Simulation summary

## VTiSb (space group Pmmn)
r2SCAN results
magnetic moment per atom: 0.00 Bohr magnetons per atom